Simulation summary

r²SCAN with the coupling to phonons predicts that BaYCd<sub>4</sub> (P6/mmm, #191) has a r2SCAN Sommerfeld coefficient of 14.81 mJ/(mol K²).

r²SCAN with the coupling to phonons predicts that Zr3Mo3SiC5 (R3m) has a r2SCAN Sommerfeld coefficient of 10.25 mJ/(mol K²).

r²SCAN with the coupling to phonons predicts that Ho<sub>4</sub>Sb<sub>3</sub> (I-43d, #220) has a r2SCAN Sommerfeld coefficient of 24.78 mJ/(mol K²).

r²SCAN with the coupling to phonons gives Ti<sub>2</sub>Pt<sub>15</sub>Sn<sub>3</sub> (R-3m, #166) a r2SCAN Sommerfeld coefficient of 14.13 mJ/(mol K²).

r²SCAN with the coupling to phonons predicts that HfSb (Cmcm, #63) has a r2SCAN Sommerfeld coefficient of 3.82 mJ/(mol K²).

r²SCAN with the coupling to phonons gives Ti<sub>8</sub>CN<sub>7</sub> (Fm-3m, #225) a r2SCAN Sommerfeld coefficient of 23.49 mJ/(mol K²).

r²SCAN with the coupling to phonons predicts that SrAlSn (P3m1, #156) has a r2SCAN Sommerfeld coefficient of 2.80 mJ/(mol K²).

r²SCAN with the coupling to phonons gives Zr<sub>4</sub>N<sub>3</sub> (P4/mmm, #123) a r2SCAN Sommerfeld coefficient of 22.25 mJ/(mol K²).

r²SCAN with the coupling to phonons predicts that Hf<sub>2</sub>TiN<sub>2</sub> (C2/m, #12) has a r2SCAN Sommerfeld coefficient of 6.43 mJ/(mol K²).

r²SCAN with the coupling to phonons gives La<sub>4</sub>Ge<sub>2</sub>I<sub>3</sub> (P-3m1, #164) a r2SCAN Sommerfeld coefficient of 9.81 mJ/(mol K²).

r²SCAN with the coupling to phonons predicts that Hf<sub>3</sub>Ti<sub>2</sub>TaN<sub>6</sub> (Cm, #8) has a r2SCAN Sommerfeld coefficient of 17.42 mJ/(mol K²).

r²SCAN with the coupling to phonons predicts that ScHf<sub>2</sub>N<sub>3</sub> (P-3m1, #164) has a r2SCAN Sommerfeld coefficient of 5.52 mJ/(mol K²).